{"compound": "NaCaTlPb", "space_group": "No. 216", "method": "r2SCAN", "electrons per atom (filled shells, Pb 6p)": 3.3, "band centre from the Fermi level (filled shells, Pb 6p) [eV]": -1.40}
{"compound": "double perovskite Nd2MgTiO6", "method": "r2SCAN", "electrons per atom (filled shells, Nd 5d)": 1.2, "band centre from the valence band top (filled shells, Nd 5d) [eV]": -2.37, "electrons per atom (filled shells, Ti 3d)": 1.9, "band centre from the valence band top (filled shells, Ti 3d) [eV]": -2.81, "electrons per atom (filled shells, O 2p)": 5.0, "band centre from the valence band top (filled shells, O 2p) [eV]": -1.74}
{"compound": "tetragonal tungsten bronze K2YNb5O15", "method": "r2SCAN", "electrons per atom (filled shells, K 3p)": 6.0, "band centre from the valence band top (filled shells, K 3p) [eV]": -11.63, "electrons per atom (filled shells, Y 4d)": 1.0, "band centre from the valence band top (filled shells, Y 4d) [eV]": -2.79, "electrons per atom (filled shells, Nb 4d)": 2.5, "band centre from the valence band top (filled shells, Nb 4d) [eV]": -3.99}
{"compound": "Sc4CoGa3", "space_group": "No. 123", "method": "r2SCAN", "electrons per atom (filled shells, Ga 4p)": 2.4, "band centre from the Fermi level (filled shells, Ga 4p) [eV]": -2.55}
{"compound": "Ba3Sc2Sb4", "space_group": "No. 12", "method": "r2SCAN+rVV10", "electrons per atom (filled shells, Sb 5p)": 4.5, "band centre from the valence band top (filled shells, Sb 5p) [eV]": -2.05}
{"compound": "BaHoFe4O7", "space_group": "No. 1", "method": "r2SCAN+U", "electrons per atom (filled shells, Ba 5p)": 5.9, "band centre from the valence band top (filled shells, Ba 5p) [eV]": -12.84, "electrons per atom (filled shells, Ho 5d)": 1.2, "band centre from the valence band top (filled shells, Ho 5d) [eV]": -4.52, "electrons per atom (filled shells, Fe 3d)": 6.1, "band centre from the valence band top (filled shells, Fe 3d) [eV]": -4.44}
{"compound": "CaLa2Sn2", "space_group": "P4/mbm", "method": "r2SCAN", "electrons per atom (filled shells, Sn 5p)": 3.2, "band centre from the Fermi level (filled shells, Sn 5p) [eV]": -1.83}
{"compound": "Ga2TeSeS", "space_group": "Cc", "method": "r2SCAN+rVV10", "electrons per atom (filled shells, Ga 4s)": 1.1, "band centre from the valence band top (filled shells, Ga 4s) [eV]": -7.47, "electrons per atom (filled shells, Ga 4p)": 1.8, "electrons per atom (filled shells, Te 5s)": 1.7, "band centre from the valence band top (filled shells, Te 5s) [eV]": -11.04, "electrons per atom (filled shells, Te 5p)": 4.1}
{"compound": "Ag5Zn4In", "space_group": "No. 123", "method": "r2SCAN", "electrons per atom (filled shells, In 5p)": 2.5, "band centre from the Fermi level (filled shells, In 5p) [eV]": -3.66}
{"compound": "C5H5N5O2", "space_group": "No. 2", "method": "r2SCAN+rVV10", "electrons per atom (filled shells, C 2p)": 2.6, "band centre from the valence band top (filled shells, C 2p) [eV]": -5.93, "electrons per atom (filled shells, H 1s)": 0.6, "band centre from the valence band top (filled shells, H 1s) [eV]": -6.40, "electrons per atom (filled shells, O 2p)": 4.4, "band centre from the valence band top (filled shells, O 2p) [eV]": -3.82}
{"compound": "K2(SH)I", "space_group": "P21/m", "method": "r2SCAN+rVV10", "electrons per atom (filled shells, I 5p)": 5.7, "band centre from the valence band top (filled shells, I 5p) [eV]": -1.00}
{"compound": "BaSbAs", "space_group": "No. 38", "method": "r2SCAN+rVV10", "electrons per atom (filled shells, As 4s)": 1.8, "band centre from the Fermi level (filled shells, As 4s) [eV]": -10.44, "electrons per atom (filled shells, As 4p)": 4.0, "band centre from the Fermi level (filled shells, As 4p) [eV]": -2.54}
{"compound": "Ca2Ni4ZnSn3", "space_group": "No. 115", "method": "r2SCAN", "electrons per atom (filled shells, Ni 3d)": 9.0, "band centre from the Fermi level (filled shells, Ni 3d) [eV]": -1.70, "electrons per atom (filled shells, Zn 3d)": 10, "band centre from the Fermi level (filled shells, Zn 3d) [eV]": -7.28, "electrons per atom (filled shells, Sn 5s)": 1.6, "band centre from the Fermi level (filled shells, Sn 5s) [eV]": -7.81}
{"compound": "Hf2CN", "space_group": "No. 166", "method": "r2SCAN", "electrons per atom (filled shells, Hf 5d)": 2.5, "band centre from the Fermi level (filled shells, Hf 5d) [eV]": -4.47, "electrons per atom (filled shells, C 2p)": 3.4, "band centre from the Fermi level (filled shells, C 2p) [eV]": -3.84, "electrons per atom (filled shells, N 2p)": 4.2, "band centre from the Fermi level (filled shells, N 2p) [eV]": -5.27}
{"compound": "H", "space_group": "No. 205", "method": "r2SCAN+rVV10", "electrons per atom (filled shells, H 1s)": 1.0, "band centre from the valence band top (filled shells, H 1s) [eV]": -0.48}
{"compound": "CaLaPd6", "space_group": "No. 187", "method": "r2SCAN", "electrons per atom (filled shells, La 5d)": 2.2, "band centre from the Fermi level (filled shells, La 5d) [eV]": -2.74, "electrons per atom (filled shells, La 4f)": 0.3, "band centre from the Fermi level (filled shells, La 4f) [eV]": -2.13, "electrons per atom (filled shells, Pd 4d)": 9.4, "band centre from the Fermi level (filled shells, Pd 4d) [eV]": -2.35}